First-principles data

(001)-oriented monoclinic Ca₂ScMoO₆ surface (#14), Ca₂O₂ termination above 2 O, from the bulk band edges by HSE06 => surface electron affinity χ 1.97 eV
ordered Hg₀.₅Zn₀.₅S, slab cut parallel to the (112̄0) plane, about 8 Å thick (on the ordered crystal's own axes), with Te for the outermost S by PBEsol+D3(BJ) => electron affinity χ 3.97 eV
BaMgF4 (Cmcm), (100) surface, ending in BaMgF4 over BaMgF4, from the bulk band edges by HSE06 => surface electron affinity χ -1.09 eV
(001)-oriented tetragonal BeZnGe₂As₄ surface (#82), a half layer of As termination above BeGe, from the bulk band edges by r²SCAN => surface electron affinity χ 4.36 eV
(152)-oriented orthorhombic CdZn₄Te₄Se surface (#44), CdSe termination above Zn₄Te₄, from the bulk band edges by HSE06 => surface electron affinity χ 3.67 eV
(011)-oriented orthorhombic BaDy₂NiO₅ surface (#71), a half layer of Ba termination above O, from the bulk band edges by r2SCAN+U (remark: 4f levels left out) => surface electron affinity χ 0.30 eV
CuNb13O33 (C2/m), (100) surface, ending in half a plane of O over Nb, O, half a plane of O, NbO, O, half a plane of O and NbO2, from the bulk band edges by r²SCAN => surface electron affinity χ 3.94 eV
(112̄0)-oriented rhombohedral MgLa₂VO₆ surface (#148), 8.3 Å film by HISS (remark: doubtful: this k-mesh is coarse for a metal) => surface electron affinity χ 2.71 eV
CaMgP2Se6 (R3), sheet, 2 layers by LDA => surface electron affinity χ 4.33 eV
(112̄0)-oriented wurtzite cuprous iodide surface, CuI termination above CuI, from the bulk band edges by HSE06 => surface electron affinity χ 2.74 eV [experiment: CuI (F-43m): surface electron affinity 3 eV]
(001)-oriented monoclinic calcium pyroborate surface (#14), O termination above Ca, from the bulk band edges by HSE06 => surface electron affinity χ 0.61 eV
(112̄0)-oriented trigonal PbMn₂Cl₆ surface (#162), 9.7 Å film by r2SCAN+rVV10 => surface electron affinity χ 3.68 eV